Computed values

With r2SCAN+rVV10, we obtain for monoclinic Y4GeSb2Se (space group P2/m) an unscreened Drude plasma energy of 2.04 eV, a smallest eigenvalue of the unscreened plasma frequency tensor of 1.90 eV, a lowest bulk plasmon energy of 15.56 eV, a solar absorptance of an opaque sample of 61 %, a luminous transmittance of a 10 nm thick film of 39 % and a width of the hyperbolic region of 0.00 eV. With r²SCAN, we obtain for Sc4PdGe3 (space group Pmm2) an unscreened Drude plasma energy of 2.99 eV, a smallest eigenvalue of the unscreened plasma frequency tensor of 1.93 eV, a lowest bulk plasmon energy of 15.26 eV, a solar absorptance of an opaque sample of 47 %, a luminous transmittance of a 10 nm thick film of 32 % and a width of the hyperbolic region of 0.00 eV. With r2SCAN+rVV10, we obtain for hexagonal LaPtSb (space group P63mc) an unscreened Drude plasma energy of 1.77 eV, a smallest eigenvalue of the unscreened plasma frequency tensor of 1.12 eV, a lowest bulk plasmon energy of 12.88 eV, a solar absorptance of an opaque sample of 52 %, a luminous transmittance of a 10 nm thick film of 32 % and a width of the hyperbolic region of 0.00 eV. Calculations on tetragonal Y2ScPt7P3 (space group I-4m2) with r²SCAN yield an unscreened Drude plasma energy of 3.22 eV, a smallest eigenvalue of the unscreened plasma frequency tensor of 1.95 eV, a lowest bulk plasmon energy of 14.39 eV, a solar absorptance of an opaque sample of 48 %, a luminous transmittance of a 10 nm thick film of 21 % and a width of the hyperbolic region of 0.00 eV. Calculations on ScCoAl3 (space group Pnma) with r²SCAN yield an unscreened Drude plasma energy of 3.16 eV, a smallest eigenvalue of the unscreened plasma frequency tensor of 2.21 eV, a lowest bulk plasmon energy of 16.10 eV, a solar absorptance of an opaque sample of 44 %, a luminous transmittance of a 10 nm thick film of 26 % and a width of the hyperbolic region of 0.00 eV. Calculations on trigonal Pd2GaTe3 (space group P-3m1) with r2SCAN+rVV10 yield an unscreened Drude plasma energy of 3.07 eV, a smallest eigenvalue of the unscreened plasma frequency tensor of 2.82 eV, a lowest bulk plasmon energy of 16.99 eV, a plasmonic FOM (−Re ε/Im ε) at 633 nm of 0.53, a solar absorptance of an opaque sample of 33 % and a luminous transmittance of a 10 nm thick film of 20 %. Calculations on tetragonal Pt4Sn (space group I4/m) with r²SCAN yield an unscreened Drude plasma energy of 5.09 eV, a smallest eigenvalue of the unscreened plasma frequency tensor of 4.87 eV, a lowest bulk plasmon energy of 22.58 eV, a plasmonic FOM (−Re ε/Im ε) at 633 nm of 0.31, a solar absorptance of an opaque sample of 36 % and a luminous transmittance of a 10 nm thick film of 24 %. With r2SCAN+rVV10, we obtain for rhombohedral Ba2Ni2Ga (space group R-3m) an unscreened Drude plasma energy of 3.55 eV, a smallest eigenvalue of the unscreened plasma frequency tensor of 1.87 eV, a lowest bulk plasmon energy of 9.06 eV, a solar absorptance of an opaque sample of 48 %, a luminous transmittance of a 10 nm thick film of 38 % and a width of the hyperbolic region of 0.00 eV.